DFT results

| Compound | Space group | Functional | Result |
|---|---|---|---|
| orthorhombic SrPt<sub>2</sub>Al | Cmcm | PBE | unit cell volume (Z = 4) 345.8 Å³ |
| tetragonal NiPt<sub>4</sub>Au | P4/mmm | r2SCAN | unit cell volume (6 atoms) 89.58 Å³ |
| Sr2HfO4 | Cmce | r2SCAN | unit cell volume 424.2 Å³; number of formula units Z 4 |
| CsVI3 | P63/mmc | HSE06+D3 | unit cell volume (Z = 2) 366.7 Å³ |
| monoclinic TlCl<sub>2</sub>Br | Cm | HSE06+D3 | unit cell volume (16 atoms) 494.5 Å³ |
| monoclinic ordered Ga<sub>0.75</sub>Al<sub>0.25</sub>N | Pm | HSE06 | unit cell volume 88.96 Å³; number of atoms in the cell 8 |
| hexagonal indium monobismuthide (InBi) | P-6m2 | PBEsol | unit cell volume 57.18 Å³; number of atoms in the cell 2 |
| TiF2 | P42/mnm | r2SCAN+U | unit cell volume 80.10 Å³; number of atoms in the cell 6 |
| tetragonal sodium beryllate (Na<sub>2</sub>BeO<sub>2</sub>) | I-42d | r2SCAN | unit cell volume (Z = 4) 193.6 Å³ |
| orthorhombic Al<sub>4</sub>PAs<sub>3</sub> | Amm2 | PBE | unit cell volume 366.2 Å³; number of formula units Z 2 |
| monoclinic Mg<sub>2</sub>Cd<sub>3</sub>SeTe<sub>4</sub> | Cm | r2SCAN | unit cell volume 663.7 Å³; number of formula units Z 2 |
| monoclinic magnesium metagermanate (MgGeO<sub>3</sub>) | C2/m | PBEsol | unit cell volume 220.1 Å³; number of atoms in the cell 20; volume per atom 11.00 Å³ |